Calculated properties

- YCuOSe (space group P4/nmm, #129), 10 GPa: N12 static ε$_{r}$ 16
- InGa$_{5}$As$_{3}$Sb$_{3}$ (space group P3m1, #156): N12 V/N 27 A^3/atom
- Chevrel phase LiMo$_{6}$Se$_{8}$ (space group R$\bar{3}$, #148): DFT (r2SCAN) Mo 4d PDOS at E$_{F}$ (states/eV/Mo atom) 0.98, Se 4p PDOS at E$_{F}$ (states/eV/Se atom) 0.41
- FeNi$_{2}$Te$_{4}$ (space group C2/m, #12): PET-OMat-S (machine-learned potential) incompressibility 62 GPa
- CaPtSn$_{3}$ (space group I4mm, #107): DFT (r2SCAN) shortest Pt–Sn distance 2.57 angstrom, shortest Ca–Sn distance 3.50 angstrom
- AlSi$_{3}$C$_{3}$N (space group Pmn2$_{1}$, #31): a search for surface states (r²SCAN) (remark: may differ on a face or cut of like energy) calculated combined extension of occupied and unoccupied surface states into the gap 0.00 eV, calculated intrusion of filled surface bands into the bulk gap 0.00 eV, calculated band gap narrowing due to unoccupied surface states 0.00 eV
- SnGeTeSe (space group Pmn2$_{1}$, #31): hybrid DFT (HSE06) calculated E$_{g}$ 0.8 eV
- BaCa$_{2}$Al$_{9}$ (space group R$\bar{3}$m, #166), Ca(2p) photoemission peak, reference: calcium, in space group 225: DFT (r2SCAN) core-level binding energy referenced to the Fermi level 345.20 eV, shift in binding energy -1.00 eV, initial-state contribution to the core-level shift -1.21 eV, core-level shift due to final-state effects 0.21 eV
- β-GeBr$_{4}$: r²SCAN + SOC r2SCAN band gap with spin-orbit coupling 3.32 eV
- Al$_{0.5}$Ga$_{1.5}$Se$_{3}$ (space group Cc, #9), random solid solution: hybrid DFT (HSE06) calculated band gap with SOC 2.26 eV, calculated band-gap bowing 0.32 eV
- ordered Ga$_{0.4}$Al$_{0.6}$N (space group I4/mmm, #139), 4 GPa: DFT (r2SCAN) (remark: doubtful: the result may have an error that comes from the set-up or the analysis) lowest optical phonon frequency at Γ (imaginary shown as negative) 139.8 1/cm
- Pd$_{3}$CuAu$_{4}$ (space group C2/m, #12): DFT (r2SCAN) reflectivity at 450 nm 51 %, reflectivity at 550 nm 56 %, reflectivity at 633 nm 60 %, reflectivity at 650 nm 61 %
- luzonite-type In$_{0.25}$Ga$_{0.75}$N, substitutional O on the N site (ON): r²SCAN with HSE06 band edges E(+/0) - E$_{VBM}$ 2.13 eV, E$_{CBM}$ - E(+/0) 0.02 eV
- KLiZrTe3 (space group P21/m): hybrid DFT (HSE06) calculated E$_{g}$ 0.9 eV
- Tl$_{2}$PbCl$_{8}$ (space group C2/m, #12): r²SCAN+rVV10 shifted to the HSE06 gap n(0) 2.02, ε$_{∞}$ 4.08, RI at 589 nm 2.12, long-wavelength Δn 0.218, birefringence (λ = 589 nm) 0.249, Abbe value 12
- monoclinic UCe2Tl3Se6 (space group No. 12): r²SCAN+rVV10 splitting between the top valence band and the next same-spin band 0.00 eV